Simulation summary

| compound | symmetry | case | functional | remark | result |
|---|---|---|---|---|---|
| ZnGe0.875Ti0.125O3 | #148 | random solid solution | HSE | - | calculated fundamental gap including spin–orbit effects 4.58 eV; calculated smallest direct band-gap energy Eg,dir 4.84 eV; calculated Eg bowing factor -0.44 eV |
| Ag2PSe5 | #1 | - | r2SCAN+rVV10 | - | unscreened Drude plasma frequency ħω_p 2.23 eV; lowest principal unscreened plasma frequency 1.24 eV; lowest plasmon frequency 16.91 eV; solar-weighted absorptance of an optically thick sample 68 %; visible transmittance T_vis at a film thickness of 10 nm 48 %; width of the energy range where the principal components of Re ε differ in sign 0.22 eV |
| ZrFe4Si2(001) surface | #136 | thickness t = 3.7 Å | r²SCAN | - | electronic DOS in a window of about ±0.2 eV centered on the Fermi energy 0.625 states/eV per atom; electron spin polarization in an energy window around EF -91.32 %; maximum local spin moment 3.071 Bohr magnetons |
| Pm-3m PrB6(111) on P3121 AlPO4(0001) | - | - | r2SCAN+rVV10 with HSE06 band edges | this method failed a lab check: a barrier's change between two metals on one substrate; 4f levels left out | n-type Schottky barrier height 2.72 eV; p-type Schottky barrier height 5.12 eV |